Calculated properties

Crystal  Space group  Method  Remark  Result
a-B₄₄Si₃₄C₂₂ (density 2.098 g/cm³)  -  r2SCAN+rVV10  a learned potential made the glass; the alloy has partly unmixed  vibrational entropy at 300 K 1.46 k_B per atom; zero-point energy 96.9 meV/atom
CaPd₂Au₃  P6/mmm  DFT (r2SCAN)  -  energy above hull 5 meV/atom; cohesive energy 3.92 eV/atom; states at Fermi level 0.26 per eV per atom; unenhanced Sommerfeld coefficient 3.60 mJ/(mol K²); density 11.95 g/cm³; formation energy with spin-orbit coupling -0.509 eV/atom